Q: What does r2SCAN with HSE06 band edges give for a Zn substitutional on Mg (ZnMg) in magnesium selenate in Cmcm (in equilibrium with the phases into which the crystal would decompose)?
A: The defect formation energy at mid-gap is 0.29 eV.

Q: What does r2SCAN with HSE06 band edges give for a N substitutional on O (NO) in ferroelectric lithium tantalate (in the growth that favours it most)?
A: The defect formation energy at mid-gap is 1.95 eV.

Task: estimate the r2SCAN with HSE06 band edges result for an In vacancy defect (VIn) in ε-indium sulfide (in the growth that favours it most).
Answer: defect formation energy at mid-gap 1.53 eV

Q: What does r2SCAN with HSE06 band edges give for a Ge substitutional on Si (GeSi) in sodium silicide in C2/c (site 8f at 0.06 0.2 0.69, in the growth that favours it most)?
A: The defect formation energy at mid-gap is 0.03 eV.

Task: estimate the r2SCAN+rVV10 with HSE06 band edges result for Cd vacancy in Cu2CdSnTe4 in I-42m (in the growth that favours it most) (remark: further charges may be stable).
Answer: defect formation energy at mid-gap 0.80 eV

Q: What does r2SCAN with HSE06 band edges give for S on the O site (SO) in Dy2 O1 S2 in Pnma (in the growth that favours it most) (remark: further charges may be stable)?
A: The defect formation energy at mid-gap is 1.80 eV.

Q: What does r2SCAN with HSE06 band edges give for Hf on the Er site (HfEr) in Er2 Hf1 S5 in Pnma (in the growth that favours it most)?
A: The defect formation energy at mid-gap is 0.08 eV.

Task: estimate the r2SCAN with HSE06 band edges result for a Zn vacancy defect (VZn) in kesterite-type CZTSe (in the growth that favours it most) (remark: further charges may be stable).
Answer: defect formation energy at mid-gap 1.09 eV

Q: What does r2SCAN with HSE06 band edges give for a F substitutional on O (FO) in Aurivillius-phase Bi2W2O9 in Pbcn (site 8d at 0.25 0.01 0.41, in the growth that favours it most) (remark: further charges may be stable)?
A: The defect formation energy at mid-gap is -0.70 eV.

Task: estimate the r2SCAN+rVV10 with HSE06 band edges result for a Bi vacancy defect (VBi) in Bi1 Cu1 O2 in P21/m (in the growth that favours it most) (remark: further charges may be stable).
Answer: defect formation energy at mid-gap 3.36 eV

Task: estimate the r2SCAN+rVV10 with HSE06 band edges result for a F substitutional on S (FS) in P2 S6 Sb1 Tl1 in P21 (site 2a at 0.09 0.7 0.23, in the growth that favours it most).
Answer: defect formation energy at mid-gap 0.65 eV

Q: What does r2SCAN with HSE06 band edges give for interstitial H in AgZn2InS4 in I-42m (in the growth that favours it most)?
A: The defect formation energy at mid-gap is 1.32 eV.

Task: estimate the r2SCAN with HSE06 band edges result for a Mg substitutional on Al (MgAl) in Al2 Ru3 Si3 in P-1 (site 2i at 0.05 0.64 0.27, in the growth that favours it most).
Answer: defect formation energy at mid-gap -0.37 eV

Task: estimate the r2SCAN with HSE06 band edges result for a Mg substitutional on La (MgLa) in Bi1 La1 O4 in C2/c (in equilibrium with the phases into which the crystal would decompose) (remark: further charges may be stable).
Answer: defect formation energy at mid-gap 2.32 eV

Q: What does r2SCAN with HSE06 band edges give for a N substitutional on S (NS) in Cu2 Hg1 S1 Se3 Si1 in Cm (in the growth that favours it most)?
A: The defect formation energy at mid-gap is 2.80 eV.

Q: What does r2SCAN+rVV10 with HSE06 band edges give for a Te vacancy defect (VTe) in Cd1 Cu2 Se3 Sn1 Te1 in Cm (in the growth that favours it most) (remark: further charges may be stable)?
A: The defect formation energy at mid-gap is 1.37 eV.

Task: estimate the r2SCAN with HSE06 band edges result for a F vacancy defect (VF) in orthorhombic yttrium fluoride (site 8d at 0.17 0.56 0.88, in the growth that favours it most) (remark: further charges may be stable).
Answer: defect formation energy at mid-gap -1.33 eV

Task: estimate the r2SCAN with HSE06 band edges result for Sn on Ga's site in KGaH4 in Pnma (in equilibrium with the phases into which the crystal would decompose) (remark: further charges may be stable).
Answer: defect formation energy at mid-gap 1.28 eV

Task: estimate the r2SCAN with HSE06 band edges result for Mg on Sc's site in SrCuScSe3 in P21/m (in the growth that favours it most) (remark: further charges may be stable).
Answer: defect formation energy at mid-gap -0.03 eV

Q: What does r2SCAN+rVV10 with HSE06 band edges give for an Al vacancy defect (VAl) in Al3 Ga1 Sb4 in P-43m (in the growth that favours it most)?
A: The defect formation energy at mid-gap is 2.47 eV.

Q: What does r2SCAN with HSE06 band edges give for a F substitutional on S (FS) in silver thioarsenate in Pmn21 (site 2a at 0 0.1 0.61, in the growth that favours it most) (remark: further charges may be stable)?
A: The defect formation energy at mid-gap is 1.00 eV.

Task: estimate the r2SCAN+rVV10 with HSE06 band edges result for a C vacancy defect (VC) in PbC12N4H10Br2 in P-1 (site 2i at 0.09 0.31 0.88, in equilibrium with the phases into which the crystal would decompose) (remark: From another starting structure this defect rearranged the whole cell, so a lower form exists, its energies are upper limits, and its levels may be wrong; Its formation energy is below zero at every Fermi level, so either the crystal takes up this defect in bulk, or a competing phase that would limit it isn't listed).
Answer: defect formation energy at mid-gap -0.16 eV

Q: What does r2SCAN+rVV10 with HSE06 band edges give for a Mg substitutional on Al (MgAl) in Al1 As2 In1 in R3m (in the growth that favours it most)?
A: The defect formation energy at mid-gap is 0.05 eV.

Task: estimate the r2SCAN with HSE06 band edges result for Mg on Bi's site in Bi6SeO12 in R-3 (in equilibrium with the phases into which the crystal would decompose) (remark: further charges may be stable).
Answer: defect formation energy at mid-gap 0.62 eV